[hybrid DFT (HSE06)] Ca4Y7PbO16 (Cm), close pair: calculated largest energy gap near the Fermi level = 2.698 eV, calculated energy of the lowest unoccupied state relative to the highest occupied state = 2.698 eV, pair binding energy (negative = bound) = -0.869 eV
[r2SCAN+rVV10] Hg3In2S6 (R3): average atomic basin volume of mercury from Bader analysis = 24.2 Å³, average atomic basin volume of indium from Bader analysis = 19.2 Å³, average atomic basin volume of sulfur from Bader analysis = 28.6 Å³
[r2SCAN with HSE06 band edges] SrCu2O4 (I4_1/a), point defect Li_Sr, in equilibrium with the phases into which the crystal would decompose: formation energy with the Fermi level at midgap = 2.74 eV
[hybrid DFT (HSE06)] Na5TaS4Br2 (Amm2): calculated E_g = 3.62 eV
[r2SCAN+rVV10] P63/mmc Nb2AlC(0001) on I41/a BaWO4(101) (remark: this method failed a lab check: work of separation): work of interfacial separation = 1.05 J/m^2
[DFT (r2SCAN)] La4CTe (C2/c): DOS at E_F with SOC = 0.71 per eV per atom
[DFT (r2SCAN)] Y2Al (Cmcm): interband contribution to ε_2 at 0.5 eV = 27, interband contribution to ε_2 at 0.75 eV = 35, interband contribution to ε_2 at 1 eV = 26, interband contribution to ε_2 at 1.25 eV = 24, interband contribution to ε_2 at 1.5 eV = 23, interband contribution to ε_2 at 2 eV = 24
[DFT (r2SCAN)] BaCo2Ga9 (P6/mmm): nearest-neighbour Co–Ga distance = 2.26 Å, nearest-neighbour Ba–Ga distance = 3.49 Å